DFT results

r²SCAN gives a (001)-oriented MgCdZn2S4 surface (I-42m, no. 121) (terminated by half a layer of Zn, with 2 S beneath, from the bulk band edges) a surface electron affinity of 3.57 eV. TM gives CdSn3Se4 (P4/mmm) a D(E) averaged from about 0.2 eV below to about 0.2 eV above E_F of 0.090 states/eV per atom.